Calculated properties

With DFT (r2SCAN), we obtain for AcCsGeTe<sub>4</sub> (#4) a net magnetic moment of 0.00 μB per formula unit.
Calculations on Li2Mg2MnFe(PO4)4 (P1) with r2SCAN+U yield a net magnetic moment of 0.00 μB per formula unit.
Calculations on Al<sub>2</sub>C<sub>2</sub>Mg<sub>3</sub> (#166) with DFT (r2SCAN) yield a net magnetic moment of 0.00 μB per formula unit.
Calculations on LiMnO2 (Fddd) with DFT (PBEsol) yield a net magnetic moment of 0.00 μB per formula unit.